Simulation summary

r2SCAN+rVV10 run on C16H13BrN4O4S [P-1] finished: N 2p orbital occupancy per atom = 3.0, barycentre of the filled part of the N 2p band referenced to the valence band edge E_v = -5.02 eV, S 3p orbital occupancy per atom = 1.5, barycentre of the filled part of the S 3p band referenced to the valence band edge E_v = -7.47 eV, Br 4p orbital occupancy per atom = 5.0, barycentre of the filled part of the Br 4p band referenced to the valence band edge E_v = -2.56 eV